Simulation summary

HSE06+D3 gives orthorhombic C$_{4}$H$_{6}$O$_{2}$ (Fdd2, orthorhombic) (P = 4 GPa) a longest distance from H to its first shell of neighbours of 1.090 Å and a change in volume of -15.26 %.
HSE06+D3 gives C10H10O4S2 (P-1) (at 6 GPa) a longest distance from H to its first shell of neighbours of 1.090 Å and a change in volume of -19.40 %.
r²SCAN+D3(BJ) predicts that triclinic C$_{10}$H$_{10}$Cl$_{2}$HgN$_{6}$O$_{2}$ (P$\bar{1}$, triclinic) (P = 1.5 GPa) has a longest distance from H to its first shell of neighbours of 1.083 Å and a change in volume of -7.852 %.